Hf$_3$SnC$_2$ MAX phase by r2SCAN → V$_{zz}$(Sn) -28.6 ×10²¹ V/m², Sn-site field-gradient asymmetry parameter 0.00, V$_{zz}$(C) 0.42 ×10²¹ V/m², C-site field-gradient asymmetry parameter 0.00
HfMnGa [No. 107] by RPA@r²SCAN (remark: doubtful: it includes the strain energy of another functional's geometry) → formation enthalpy -0.26 eV atom⁻¹
AgGaGe$_2$Se$_6$ [No. 9] by r²SCAN+rVV10 → average volume per atom 26.4 Å3/atom
vacancy-ordered double perovskite Rb$_2$PdCl$_6$(111) surface [No. 225], terminated by RbCl$_3$ over Pd, from the bulk band edges by HSE06 → surface ionization energy 7.58 eV
SrMg5In2 [Immm] by optB86b-vdW (remark: doubtful: it includes the strain energy of another functional's geometry) → formation enthalpy -0.18 eV atom⁻¹
Ba$_3$WO$_6$ [No. 12] by PET-MAD-S 1.6 (machine-learned potential) → bulk elastic modulus 100 GPa
HfPdCuIn [F-43m] by r2SCAN → density of states within about 0.2 eV of the Fermi energy 0.362 states/eV per atom, ⟨v$_F$⟩ 5.494 10⁵ m/s, free-carrier plasma energy averaged over all directions 4.291 eV, directionally averaged resistivity–mean free path product 15.96 10⁻¹⁶ Ω m²
Mn3CP [Cmcm] by r2SCAN → maximum sphere-projected spin moment 2.58 μ_B, energy of the lowest competing magnetic order relative to the lowest altermagnetic order -77 meV per magnetic atom
LaPdGaN [P4/nmm] by HSE06 → lowest ω$_{opt}$(Γ) (< 0 if imaginary) 87.06 1/cm
CsCuNpTe$_3$ [No. 63] by r²SCAN+rVV10 → average volume per atom 34.5 Å3/atom
ZrSeS on PtS2 by r²SCAN+rVV10 with HSE06 band edges (remark: this method failed a lab check: barrier for holes) → VBM of PtS$_2$ relative to ZrSeS -0.652 eV
Fe2Pd3 [Cmcm] by r2SCAN → r2SCAN saturation magnetization μ_0M_s 1.23 T, anisotropy field μ0H_A (self-consistent r2SCAN) 1.4 T, theoretical limit of the maximum energy product (self-consistent r2SCAN) 302 kJ/m³, self-consistent r2SCAN magnetic hardness parameter 0.75